DFT results

| compound | symmetry | theory | result |
|---|---|---|---|
| HgAuBr$_{4}$ | C2/c, no. 15 | r²SCAN+rVV10 | hole DOS mass m$_{dh}$ 6.2 m_e; N$_{V}$ (300 K) 3.9e+20 cm⁻³; splitting between the top valence band and the next same-spin band 0.00 eV |
| Pb(OH)Cl | C2/m | r²SCAN+rVV10 | hole DOS mass m$_{dh}$ 3.1 m_e; N$_{V}$ (300 K) 1.3e+20 cm⁻³; energy spacing of the two uppermost valence bands 0.34 eV |
| HgNbBr$_{6}$ | C2/m, no. 12 | r²SCAN+rVV10 | hole DOS mass m$_{dh}$ 7.2 m_e; N$_{V}$ (300 K) 4.8e+20 cm⁻³; splitting between the top valence band and the next same-spin band 0.68 eV |
| RbPaOBr$_{4}$ | C2/m, no. 12 | r²SCAN+rVV10 | hole DOS mass m$_{dh}$ 1.9 m_e; N$_{V}$ (300 K) 6.7e+19 cm⁻³; energy spacing of the two uppermost valence bands 0.05 eV |
| SbPS | P1, no. 1 | r²SCAN+rVV10 | hole DOS mass m$_{dh}$ 0.74 m_e; N$_{V}$ (300 K) 1.6e+19 cm⁻³; energy spacing of the two uppermost valence bands 0.37 eV |
| NpOBr$_{2}$ | Cm, no. 8 | r²SCAN+rVV10 | hole DOS mass m$_{dh}$ 11 m_e; N$_{V}$ (300 K) 9.5e+20 cm⁻³; splitting between the top valence band and the next same-spin band 0.17 eV |